DFT results

Within optB86b-vdW, LaAuSe2 (C2/m) is found to have a conventional cell volume of 233.9 Å³ and a number of atoms in the cell of 8.

ErAgTe2 (P-421m) was studied in r²SCAN, where its unit cell volume equals 237.0 Å³ and its number of atoms in the cell equals 8.

Within r2SCAN+rVV10, BaC2O4·2H2O (P21/c) is found to have a volume of the unit cell of 547.6 Å³ and a number of formula units Z of 4.

MgYNi2 (P63/mmc) was studied in r²SCAN, where its cell volume equals 136.7 Å³, its number of formula units Z equals 2 and its volume per atom equals 17.09 Å³.

Within PET-OMat-S (machine-learned potential), ZrWGe2 (P-6m2) is found to have a conventional cell volume of 75.24 Å³ and a number of formula units Z of 1.

Within LDA, Ga2TeSe2 (Cm) is found to have a unit cell volume of 507.5 Å³ and a number of atoms in the cell of 20.

NaMgH3 (Fd-3m) was studied in r²SCAN, where its cell volume (Z = 16) equals 972.0 Å³.

Within PBEsol, Ba2GaSbO6 (Fm-3m) is found to have a cell volume V of 519.9 Å³ and a number of formula units Z of 4.

Within r²SCAN, Ag16Hg8AuGe7S32 (P1) is found to have a unit cell volume (64 atoms) of 1479 Å³.

Within r²SCAN, CuMn2O4 (Imma) is found to have a unit cell volume of 287.6 Å³ and a number of formula units Z of 4.

BaZnS2 (P42/m) was studied in HSE06, where its cell volume V (8 atoms) equals 256.1 Å³.

Within r²SCAN, GaTiN2 (P4/mmm) is found to have a cell volume V of 38.60 Å³ and a number of formula units Z of 1.

ZnF2 (P-3m1) was studied in HSE06+D3, where its cell volume V (3 atoms) equals 36.72 Å³ and its volume per atom equals 12.24 Å³.

Ni2CuZn4 (I4/mmm) was studied in r²SCAN, where its volume of the conventional unit cell equals 183.7 Å³ and its number of formula units Z equals 2.

Li2PtAl (F-43m) was studied in r²SCAN, where its volume of the conventional unit cell (16 atoms) equals 217.3 Å³ and its volume per atom equals 13.58 Å³.

Within rVV10, C3I3N3 (R-3c) is found to have a unit cell volume (hexagonal axes, 54 atoms) of 1153 Å³ and a volume per atom of 21.35 Å³.

Within PBEsol, In4BiSb3 (P-43m) is found to have a cell volume V of 283.4 Å³ and a number of atoms in the cell of 8.

La2PdInO6 (P21/c) was studied in r²SCAN, where its cell volume V (Z = 2) equals 273.2 Å³ and its volume per atom equals 13.66 Å³.

Within PBEsol, RhAl3 (Pm-3m) is found to have a unit cell volume of 57.14 Å³, a number of formula units Z of 1 and a volume per atom of 14.29 Å³.

Within r2SCAN+D3(BJ), Al2C (P63/mmc) is found to have a cell volume (6 atoms) of 77.76 Å³.

Within r2SCAN+rVV10, LaTaO2F4 (C2/m) is found to have a volume of the conventional unit cell (Z = 6) of 758.4 Å³.

Rb2PbZnCl6 (R-3) was studied in r2SCAN+rVV10, where its volume of the conventional unit cell (hexagonal axes) equals 848.1 Å³ and its number of atoms in the cell equals 30.

delafossite CuInO2 (R-3m) was studied in PET-OMat-S (machine-learned potential), where its unit-cell volume (hexagonal axes) equals 170.9 Å³ and its number of atoms in the cell equals 12.

Within r²SCAN, BaAl2Si2 (Pnma) is found to have a unit-cell volume (20 atoms) of 468.6 Å³.